First-principles data

Within r2SCAN+rVV10, Ge<sub>2</sub>HgS<sub>2</sub> [R-3m] is found to have an electron density of states mass of 0.93 m_e, an effective density of conduction states at 300 K of 2.2e+19 per cm³, a distance to the next conduction band of 0.34 eV, a hole mass of 0.50 m_e, a hole density of states mass of 1.6 m_e and an effective density of valence states at 300 K of 5.1e+19 per cm³.
Within DFT-HSE06, an interstitial H atom in Hf<sub>2</sub>N<sub>2</sub>S [P-3m1] is found to have a transition level above valence band (+1/-1) of 1.29 eV and a transition level below conduction band (+1/-1) of 0.48 eV.
Within r2SCAN+U, Cl<sub>6</sub>NpSnTl [P-31c] is found to have a quadrupole coupling size (Cl) of 9.67 MHz and a highest NQR line (Cl) of 5.16 MHz.
AuCuTi [I4mm] was studied in DFT-r2SCAN, where its calculated band gap with spin-orbit coupling equals 0.00 eV.
Within r2SCAN+U, Mg4Mn9O13 [R3m] is found to have a formation energy of -2.3 eV per atom.
Within DFT-r2SCAN, Eu2LuS3 [P-3m1] is found to have a quadrupole coupling size (Lu) of 203 MHz and a highest NQR line (Lu) of 43.6 MHz.
Ni2CuIn2 [P-3m1] was studied in SevenNet-0 (machine-learned potential), where its shear modulus (Hill average) equals 25.86 GPa, its Young's modulus (Hill average) equals 72.41 GPa, its elastic constant C11 equals 161.0 GPa, its elastic constant C12 equals 112.5 GPa, its elastic constant C13 equals 92.25 GPa and its elastic constant C33 equals 172.0 GPa.
Within DFT-r2SCAN, Y5As4Se [Immm] is found to have a unscreened plasma energy of free electrons of 3.38 eV, a least unscreened plasma energy over polarisations of 3.07 eV, a lowest plasmon of 1.09 eV, an interband onset of 1.54 eV, a width of clear window above plasmon of 0.45 eV and a sunlight absorbed by an opaque piece of 64 %.
Within r2SCAN+rVV10, Tl6I5Cl [C2/m] is found to have a mean Bader charge (Tl) of 0.61 e, a mean Bader charge (I) of -0.59 e and a mean Bader charge (Cl) of -0.73 e.
Within r2SCAN+rVV10, K3Er2YSe6 [C2/m] is found to have a hole mass (along a) of 0.50 m_e, a hole mass (along b) of 0.50 m_e and a hole mass (normal to the ab plane) of 3.0 m_e.
BiInSn [Pnma] ((010)-plane biaxial strain: +0.5%) was studied in DFT-PBEsol, where its volume equals 28 Å³ per atom.
ZnSiAs<sub>2</sub>(100) with a SrBi<sub>2</sub>Ta<sub>2</sub>O<sub>9</sub>(100) overlayer was studied in r2SCAN+rVV10 with HSE06 band edges, where its valence offset (film less substrate) equals -2.20 eV and its conduction offset (film less substrate) equals -0.16 eV.
Within DFT-r2SCAN, corundum-type In2O3 [R-3c] (+4.5% shear strain between [1-100] and [11-20]) (remark: doubtful) is found to have a hole mass (harmonic mean over directions) of 1.490 m_e.
Within WC, tetragonal platinum monosulfide ((001)-plane biaxial strain: +0.75%) (remark: without LO-TO splitting) is found to have a highest zone-center phonon of 471 cm⁻¹.
Within r2SCAN+rVV10, Ba<sub>3</sub>Ce<sub>2</sub>P<sub>6</sub>Pa [C2/m] is found to have a magnetisation of 0.034 T and a spin polarisation at Fermi level of 100 %.
Within DFT-r2SCAN, Ba<sub>2</sub>C<sub>6</sub>CaN<sub>6</sub>O<sub>6</sub> [R-3] (at a temperature of 600 K) is found to have a lattice thermal conductivity within one 100 nm grain (a) of 1.4 W/(m K), a lattice thermal conductivity within one 100 nm grain (b) of 1.4 W/(m K) and a lattice thermal conductivity within one 100 nm grain (c) of 0.96 W/(m K).